Crystal & Space group & Functional & Result \\
\hline
Zn$_2$MgCa$_4$ & R$\bar{3}$m & DFT-r2SCAN & plasma frequency 2.93 eV; rms Fermi velocity 3.90 ×10⁵ m/s; resistivity times mean free path 25.2 ×10⁻¹⁶ Ω m²; lowest plasma frequency 2.78 eV; highest plasma frequency 3.20 eV; resistivity times mean free path along best axis 22.2 ×10⁻¹⁶ Ω m² \\
IrLa$_4$PS$_2$ & P2/m & r2SCAN+rVV10 & plasma frequency 2.33 eV; rms Fermi velocity 2.65 ×10⁵ m/s; resistivity times mean free path 26.1 ×10⁻¹⁶ Ω m²; lowest plasma frequency 1.93 eV; highest plasma frequency 2.83 eV; resistivity times mean free path along best axis 18.8 ×10⁻¹⁶ Ω m² \\
PdRuNiTa & Pmmm & DFT-r2SCAN & plasma frequency 4.08 eV; rms Fermi velocity 4.07 ×10⁵ m/s; resistivity times mean free path 14.1 ×10⁻¹⁶ Ω m²; lowest plasma frequency 3.53 eV; highest plasma frequency 4.93 eV; resistivity times mean free path along best axis 9.60 ×10⁻¹⁶ Ω m² \\
Ca2AuGa & Amm2 & DFT-r2SCAN & plasma frequency 4.50 eV; rms Fermi velocity 4.85 ×10⁵ m/s; resistivity times mean free path 13.3 ×10⁻¹⁶ Ω m²; lowest plasma frequency 3.26 eV; highest plasma frequency 5.35 eV; resistivity times mean free path along best axis 9.95 ×10⁻¹⁶ Ω m² \\
Sc2IrPdGa4 & Amm2 & DFT-r2SCAN & plasma frequency 4.35 eV; rms Fermi velocity 4.95 ×10⁵ m/s; resistivity times mean free path 13.6 ×10⁻¹⁶ Ω m²; lowest plasma frequency 3.72 eV; highest plasma frequency 5.05 eV; resistivity times mean free path along best axis 10.1 ×10⁻¹⁶ Ω m² \\
CrRb$_2$Cl$_4$ & I4/mmm & r2SCAN+U+rVV10 & plasma frequency 1.57 eV; rms Fermi velocity 5.07 ×10⁵ m/s; resistivity times mean free path 106 ×10⁻¹⁶ Ω m²; lowest plasma frequency 0.17 eV; highest plasma frequency 1.91 eV; resistivity times mean free path along best axis 70.9 ×10⁻¹⁶ Ω m² \\
Rh$_9$MnW$_2$ & P4/mmm & DFT-r2SCAN & plasma frequency 4.98 eV; rms Fermi velocity 4.91 ×10⁵ m/s; resistivity times mean free path 10.2 ×10⁻¹⁶ Ω m²; lowest plasma frequency 4.07 eV; highest plasma frequency 5.37 eV; resistivity times mean free path along best axis 8.72 ×10⁻¹⁶ Ω m² \\
Ga$_6$Ag$_2$Mg & P6/mmm & DFT-r2SCAN & plasma frequency 8.82 eV; rms Fermi velocity 12.5 ×10⁵ m/s; resistivity times mean free path 8.37 ×10⁻¹⁶ Ω m²; lowest plasma frequency 8.65 eV; highest plasma frequency 9.14 eV; resistivity times mean free path along best axis 7.53 ×10⁻¹⁶ Ω m² \\
WPd9Cu2 & P4/mmm & DFT-r2SCAN & plasma frequency 3.49 eV; rms Fermi velocity 2.82 ×10⁵ m/s; resistivity times mean free path 13.1 ×10⁻¹⁶ Ω m²; lowest plasma frequency 3.24 eV; highest plasma frequency 3.61 eV; resistivity times mean free path along best axis 12.9 ×10⁻¹⁶ Ω m² \\
Rh2GeSb & Pmn21 & DFT-r2SCAN & plasma frequency 3.66 eV; rms Fermi velocity 7.55 ×10⁵ m/s; resistivity times mean free path 28.2 ×10⁻¹⁶ Ω m²; lowest plasma frequency 2.65 eV; highest plasma frequency 4.91 eV; resistivity times mean free path along best axis 15.8 ×10⁻¹⁶ Ω m² \\
Pt$_2$Sr$_2$Si & C2/c & DFT-r2SCAN & plasma frequency 2.78 eV; rms Fermi velocity 4.03 ×10⁵ m/s; resistivity times mean free path 28.2 ×10⁻¹⁶ Ω m²; lowest plasma frequency 1.50 eV; highest plasma frequency 4.30 eV; resistivity times mean free path along best axis 12.8 ×10⁻¹⁶ Ω m² \\
YCo2Si2 & I4/mmm & DFT-r2SCAN & plasma frequency 4.08 eV; rms Fermi velocity 4.68 ×10⁵ m/s; resistivity times mean free path 14.9 ×10⁻¹⁶ Ω m²; lowest plasma frequency 3.47 eV; highest plasma frequency 5.08 eV; resistivity times mean free path along best axis 10.8 ×10⁻¹⁶ Ω m² \\
CuAg14Zn & Amm2 & DFT-r2SCAN & plasma frequency 7.29 eV; rms Fermi velocity 11.6 ×10⁵ m/s; resistivity times mean free path 11.4 ×10⁻¹⁶ Ω m²; lowest plasma frequency 6.70 eV; highest plasma frequency 7.71 eV; resistivity times mean free path along best axis 10.2 ×10⁻¹⁶ Ω m² \\
CuPt$_3$Mg$_2$ & Cmmm & DFT-r2SCAN & plasma frequency 6.33 eV; rms Fermi velocity 8.91 ×10⁵ m/s; resistivity times mean free path 11.4 ×10⁻¹⁶ Ω m²; lowest plasma frequency 6.00 eV; highest plasma frequency 6.77 eV; resistivity times mean free path along best axis 9.92 ×10⁻¹⁶ Ω m² \\
BaIr2Ga2B & P4/mmm & DFT-r2SCAN & plasma frequency 3.70 eV; rms Fermi velocity 5.00 ×10⁵ m/s; resistivity times mean free path 19.7 ×10⁻¹⁶ Ω m²; lowest plasma frequency 3.54 eV; highest plasma frequency 4.01 eV; resistivity times mean free path along best axis 19.3 ×10⁻¹⁶ Ω m² \\
InZn$_2$Zr$_3$ & P4/mmm & DFT-r2SCAN & plasma frequency 3.41 eV; rms Fermi velocity 3.47 ×10⁵ m/s; resistivity times mean free path 16.2 ×10⁻¹⁶ Ω m²; lowest plasma frequency 2.83 eV; highest plasma frequency 3.66 eV; resistivity times mean free path along best axis 13.1 ×10⁻¹⁶ Ω m² \\
Ni$_3$Lu$_2$Si$_5$ & Ibam & DFT-r2SCAN & plasma frequency 3.36 eV; rms Fermi velocity 5.06 ×10⁵ m/s; resistivity times mean free path 23.8 ×10⁻¹⁶ Ω m²; lowest plasma frequency 2.75 eV; highest plasma frequency 3.71 eV; resistivity times mean free path along best axis 19.6 ×10⁻¹⁶ Ω m² \\
Zn$_6$AgLa$_2$ & Fm$\bar{3}$m & DFT-r2SCAN & plasma frequency 3.47 eV; rms Fermi velocity 3.37 ×10⁵ m/s; resistivity times mean free path 14.9 ×10⁻¹⁶ Ω m² \\
Y2RuGa2 & C2/m & DFT-r2SCAN & plasma frequency 2.40 eV; rms Fermi velocity 2.69 ×10⁵ m/s; resistivity times mean free path 24.6 ×10⁻¹⁶ Ω m²; lowest plasma frequency 2.21 eV; highest plasma frequency 2.64 eV; resistivity times mean free path along best axis 22.7 ×10⁻¹⁶ Ω m² \\
CdPd$_2$Ca$_2$ & Immm & DFT-r2SCAN & plasma frequency 5.11 eV; rms Fermi velocity 7.47 ×10⁵ m/s; resistivity times mean free path 14.8 ×10⁻¹⁶ Ω m²; lowest plasma frequency 4.64 eV; highest plasma frequency 5.77 eV; resistivity times mean free path along best axis 12.0 ×10⁻¹⁶ Ω m² \\
Ni$_2$Mg$_3$ & R$\bar{3}$ & DFT-r2SCAN & plasma frequency 3.94 eV; rms Fermi velocity 4.34 ×10⁵ m/s; resistivity times mean free path 14.9 ×10⁻¹⁶ Ω m²; lowest plasma frequency 3.70 eV; highest plasma frequency 4.37 eV; resistivity times mean free path along best axis 12.5 ×10⁻¹⁶ Ω m² \\
FeMoTa$_6$ & I4/mmm & DFT-r2SCAN & plasma frequency 5.02 eV; rms Fermi velocity 4.84 ×10⁵ m/s; resistivity times mean free path 10.2 ×10⁻¹⁶ Ω m²; lowest plasma frequency 3.73 eV; highest plasma frequency 5.56 eV; resistivity times mean free path along best axis 8.36 ×10⁻¹⁶ Ω m² \\
RhPd$_3$Na$_4$O$_8$ & C2/m & DFT-r2SCAN & plasma frequency 0.24 eV; rms Fermi velocity 0.60 ×10⁵ m/s; resistivity times mean free path 572 ×10⁻¹⁶ Ω m²; lowest plasma frequency 0.13 eV; highest plasma frequency 0.28 eV; resistivity times mean free path along best axis 421 ×10⁻¹⁶ Ω m² \\
TiIn$_3$Sc$_3$S$_8$ & R$\bar{3}$m & DFT-r2SCAN & plasma frequency 0.32 eV; rms Fermi velocity 2.10 ×10⁵ m/s; lowest plasma frequency 0.26 eV; highest plasma frequency 0.41 eV; resistivity times mean free path along best axis 871 ×10⁻¹⁶ Ω m² \\